Q: What does DFT-r2SCAN give for Y2CSe (space group P6_3/mmc)?
A: The unit-cell volume is 162.7 Å³ and the number of formula units Z is 2.

Q: What does DFT-r2SCAN give for Mn2Ge (manganese germanide) (space group Pnma)?
A: The unit-cell volume (Z = 4) is 180.7 Å³.

Task: estimate the SCAN result for the La-Ru-Sn compound La3RuSn (space group Pm-3m).
Answer: unit-cell volume (5 atoms) 158.4 Å³

Q: What does GFN1-xTB (tight binding) give for Si3Ge2C3 (space group Fmm2)?
A: The unit-cell volume is 454.2 Å³, the number of atoms in the cell is 32 and the volume per atom is 14.19 Å³.

Task: estimate the AM05 result for the Au-In-Sn compound AuInSn (space group P6_3mc).
Answer: unit-cell volume (Z = 2) 142.3 Å³

Q: What does r²SCAN+rVV10 give for Rb2PdPt2S4 (rubidium palladium platinum sulfide) (space group Fmmm)?
A: The unit-cell volume (Z = 4) is 878.8 Å³ and the volume per atom is 24.41 Å³.

Q: What does DFT-r2SCAN give for cadmium selenide (space group P6_3/mmc)?
A: The unit-cell volume is 93.40 Å³ and the number of atoms in the cell is 4.

Task: estimate the MACE-MPA-0 (machine-learned potential) result for Hf3Si3N8 (space group Pm).
Answer: unit-cell volume 184.2 Å³ and number of atoms in the cell 14

Q: What does DFT-PBE give for the Hf-Re compound HfRe2 (space group P6_3/mmc)?
A: The unit-cell volume is 208.2 Å³ and the number of formula units Z is 4.

Task: estimate the DFT-PBE result for InGaAl2O6 (space group R3).
Answer: unit-cell volume (hexagonal axes) 303.9 Å³ and number of formula units Z 3

Task: estimate the DFT-PBEsol result for InGa3As3Sb (space group Cm).
Answer: unit-cell volume (16 atoms) 410.2 Å³ and volume per atom 25.64 Å³

Task: estimate the DFT-PBEsol result for LiCaAl2Si2 (lithium calcium aluminum silicide) (space group P6_3/mmc).
Answer: unit-cell volume (Z = 2) 237.7 Å³